Simulation summary

Compound	Symmetry	Case	Theory	Remark	Result
Ho2InGe2	P4/mbm	-	r2SCAN	-	states at the Fermi level 0.44 per eV per atom
AsIn$_3$Se$_6$	Cm, No. 8	-	r2SCAN	-	density 5.33 g/cm³; energy above competing phases 41 meV/atom; cohesive energy 3.04 eV/atom
Br$_4$Cl$_2$HfRb$_2$	C2/m, No. 12	-	r2SCAN+rVV10	-	hole mass (along b) 0.80 m_e; hole mass (along c) 1.0 m_e
amorphous Sb34As20Se46	-	-	r2SCAN+rVV10	a learned potential made the glass; this method failed its lab check; its conductivities tend to be low	Allen-Feldman thermal conductivity at 300 K 0.159 W/(m K); thermal diffusivity at 300 K 0.118 mm²/s
scheelite strontium tungstate	-	H interstitial	r2SCAN with HSE06 band edges	-	zero phonon line (hole capture at charge -1) 4.10 eV; relaxation energy (hole capture at charge -1) 2.25 eV; emission peak if radiative (hole capture at charge -1) 1.85 eV; emission width at 300 K (hole capture at charge -1) 0.89 eV
Hf4InAl	C2/m	-	r2SCAN	-	interband ε2 (3 eV) 19; interband ε2 (5 eV) 7.7
BaCa$_4$Sr	P2/m, No. 10	-	r2SCAN	-	energy of formation 0.03 eV per atom
FeMn$_2$Ni$_4$Pt$_2$	Immm, No. 71	-	HSE06	not the ground state; doubtful: it relaxed to a cell whose proportions differ from the given one's by over 8%	calculated band gap 0.00 eV
ordered TiGe$_{1.5}$Si$_{0.5}$	C222$_1$, No. 20	-	r2SCAN	-	thermal pressure at 300 K (a) 4.1 MPa/K; thermal pressure at 300 K (b) 4.1 MPa/K; thermal pressure at 300 K (c) 4.9 MPa/K
amorphous Hf80Si20 oxynitride with 48% N	-	-	r2SCAN+rVV10	a learned potential made the glass; this method failed its lab check; its conductivities tend to be low	Allen-Feldman thermal conductivity at 300 K 0.739 W/(m K); thermal diffusivity at 300 K 0.311 mm²/s
ordered Mg$_{0.8}$Hg$_{0.2}$S	R3m, No. 160	Co substitutional on Mg, 3a (0, 0, 0), allowed μ$_i$ giving the lowest defect ΔH$_f$	r2SCAN with HSE06 band edges	-	formation energy with Fermi level in mid gap 0.31 eV
a-TeO$_2$	-	F substitutional on O	HSE06	this method failed its lab check; a learned potential made the glass	standard deviation over sites of the transition level above valence band (+1/0) 0.33 eV
rocksalt tin monophosphide(100) surface	Fm$\bar{3}$m, No. 225	outermost layer SnP, subsurface SnP	r2SCAN	-	surface energy 0.47 J/m²
ordered LiTiPtGa$_{0.5}$Al$_{0.5}$	P$\bar{4}$m2, No. 115	-	r2SCAN	-	nearest neighbours (Li–Ga) 2.63 Å; nearest neighbours (Li–Ti) 2.63 Å; nearest neighbours (Pt–Al) 2.63 Å; nearest neighbours (Ti–Pt) 2.63 Å
AgBr$_6$Na$_2$Pu	P2$_1$/c, No. 14	-	r2SCAN+U	-	nearest neighbours (Ag–Br) 2.80 Å; nearest neighbours (Pu–Br) 2.86 Å; nearest neighbours (Na–Br) 2.99 Å
I$_6$Li$_2$Pt	R$\bar{3}$, No. 148	-	r2SCAN shifted to the HSE06 gap with spin–orbit coupling	-	calculated onset above band gap 0.37 eV; onset of direct absorption at 10 per μm 1.92 eV; direct absorption at 589 nm 25 per μm; efficiency of an ideal solar cell 0.5 μm thick by direct absorption 19.6 %
Fr2ZrTe3O12	R-3m	-	r2SCAN	-	volume 15.6 Å³ per atom
B2 LiTl(110) on a chalcopyrite CuInTe$_2$(110) substrate	-	-	r2SCAN+rVV10 with HSE06 band edges	this method failed a lab check: a barrier's change between two metals on one substrate	electron barrier 0.24 eV; hole barrier 0.59 eV
S2As2O9	P21/c	-	r2SCAN+D3(BJ)	without LO-TO splitting	top optical phonon 1316 cm⁻¹
CuMo$_2$Ru	P4mm, No. 99	-	PET-OMAD-S (machine-learned potential)	-	volume 13.9 Å³ per atom
perovskite lanthanum scandate(100) surface	-	outermost layer 2 O, subsurface LaO, from the bulk band edges	r2SCAN	-	surface electron affinity 1.70 eV
CrTe$_2$Tl	P$\bar{3}$m1, No. 164	double counting: fixed, kelvin: 600	PBEsol+DMFT at 600 K with a fixed double counting, paramagnetic	-	paramagnet's gap by DMFT 0.0 eV; paramagnet's largest lasting local moment along one axis by DMFT 3.50 μB; largest instantaneous local moment along one axis by DMFT 3.69 μB
B$_{10}$Ba$_5$GeO$_{30}$Ti$_4$	R$\bar{3}$, No. 148	-	r2SCAN+rVV10	-	density 4.33 g/cm³; energy above competing phases 17 meV/atom; cohesive energy 6.66 eV/atom
MgRu$_2$Si$_2$	I4/mmm, No. 139	-	r2SCAN	-	volume 15.7 Å³ per atom